{"compound": "CaRhIn4", "space_group": "Pmma", "method": "r2SCAN", "unit-cell volume (Z = 2) [Å³]": 276.4}
{"compound": "Ca4AuHg3", "space_group": "P4/mmm", "method": "r2SCAN", "unit-cell volume (Z = 1) [Å³]": 205.6}
{"compound": "CuCdSnO4", "space_group": "Imma", "method": "r2SCAN+U", "volume of the unit cell [Å³]": 357.6, "number of atoms in the cell": 28}
{"compound": "La2AgMg", "space_group": "Amm2", "method": "MS-PBEl", "cell volume V (Z = 2) [Å³]": 232.7, "volume per atom [Å³]": 29.09}
{"compound": "NaAs", "space_group": "P212121", "method": "PET-OMat-S (machine-learned potential)", "volume of the unit cell [Å³]": 398.6, "number of atoms in the cell": 16}
{"compound": "SrAuSi3", "space_group": "I4mm", "method": "r2SCAN+rVV10", "cell volume [Å³]": 192.2, "number of formula units Z": 2, "volume per atom [Å³]": 19.22}
{"compound": "gallium niobate", "space_group": "F-43m", "method": "WC", "cell volume (Z = 4) [Å³]": 610.5, "volume per atom [Å³]": 25.44}
{"compound": "Cs2PbSnBrCl5", "space_group": "P4/mmm", "method": "PET-OMAD-S (machine-learned potential)", "cell volume (Z = 1) [Å³]": 352.1}
{"compound": "B11 TiAg", "space_group": "P4/nmm", "method": "optB86b-vdW", "conventional cell volume [Å³]": 67.76, "number of formula units Z": 2}
{"compound": "PtIrAgCu", "space_group": "P3m1", "method": "MACE-MPA-0 (machine-learned potential)", "unit-cell volume (Z = 1) [Å³]": 60.19, "volume per atom [Å³]": 15.05}
{"compound": "MgHgSn2As4", "space_group": "I-4", "method": "r2SCAN+rVV10", "cell volume [Å³]": 442.9, "number of formula units Z": 2}
{"compound": "NiCuAl", "space_group": "Cmcm", "method": "PET-OMat-S (machine-learned potential)", "cell volume [Å³]": 143.7, "number of formula units Z": 4}
{"compound": "HfZrTiO6", "space_group": "I4mm", "method": "PBEsol", "unit cell volume [Å³]": 183.6, "number of formula units Z": 2}
{"compound": "RuPb8", "space_group": "P-62m", "method": "r2SCAN+SOC", "cell volume V (9 atoms) [Å³]": 258.5, "volume per atom [Å³]": 28.73}
{"compound": "ilmenite-type manganese metastannate", "method": "SevenNet-l3i5 (machine-learned potential)", "remark": "not the ground state", "unit cell volume (hexagonal axes, Z = 6) [Å³]": 377.2}
{"compound": "Sc2CS", "space_group": "P6_3/mmc", "method": "r2SCAN", "cell volume (8 atoms) [Å³]": 123.0}
{"compound": "PtTl", "space_group": "P6_3/mmc", "method": "r2SCAN+rVV10", "cell volume V [Å³]": 85.40, "number of formula units Z": 2}
{"compound": "Zr5Al2SiN", "space_group": "C2/m", "method": "PBEsol", "unit-cell volume [Å³]": 629.6, "number of atoms in the cell": 36}
{"compound": "CdZn4STe4", "space_group": "Imm2", "method": "Stillinger-Weber (force field)", "conventional cell volume (20 atoms) [Å³]": 550.8}
{"compound": "SrSn2P2", "space_group": "P-3m1", "method": "r2SCAN", "conventional cell volume [Å³]": 140.2, "number of atoms in the cell": 5}
{"compound": "Ti2CuBe3", "space_group": "R-3m", "method": "r2SCAN", "unit cell volume (hexagonal axes, Z = 3) [Å³]": 209.0}
{"compound": "TlCaZrF7", "space_group": "Cmcm", "method": "r2SCAN", "unit cell volume [Å³]": 654.0, "number of formula units Z": 4, "volume per atom [Å³]": 16.35}
{"compound": "In2Ga2Al3As7", "space_group": "I-4m2", "method": "PBE", "unit cell volume [Å³]": 718.6, "number of atoms in the cell": 28, "volume per atom [Å³]": 25.67}
{"compound": "SnGe2SiO8", "space_group": "Pm", "method": "rigid-ion Morse (force field)", "conventional cell volume (12 atoms) [Å³]": 116.7}
{"compound": "Na2ScSbSe2S2", "space_group": "P2/m", "method": "WC", "cell volume (Z = 1) [Å³]": 180.7}
{"compound": "HgZn2In", "space_group": "F-43m", "method": "PBEsol", "unit cell volume [Å³]": 317.5, "number of atoms in the cell": 16, "volume per atom [Å³]": 19.84}
{"compound": "Sn3ZrS3Se5", "space_group": "P3m1", "method": "r2SCAN+rVV10", "conventional cell volume [Å³]": 300.0, "number of atoms in the cell": 12}
{"compound": "Y2Ni2Sn", "space_group": "Immm", "method": "r2SCAN", "unit cell volume (Z = 2) [Å³]": 198.4}
{"compound": "defect chalcopyrite cadmium thiogallate", "method": "r2SCAN", "unit-cell volume [Å³]": 319.9, "number of atoms in the cell": 14}
{"compound": "ZrTi2N3", "space_group": "P-3m1", "method": "PET-OMat-S (machine-learned potential)", "volume of the unit cell [Å³]": 62.79, "number of formula units Z": 1}
{"compound": "Li2CoP2", "space_group": "P-4m2", "method": "r2SCAN", "unit-cell volume (Z = 1) [Å³]": 76.90, "volume per atom [Å³]": 15.38}
{"compound": "CaSrCd2", "space_group": "R3m", "method": "PET-OMat-S (machine-learned potential)", "remark": "doubtful: it relaxed to a cell whose proportions differ from the given one's by over 8%", "volume of the unit cell (hexagonal axes) [Å³]": 420.9, "number of atoms in the cell": 12}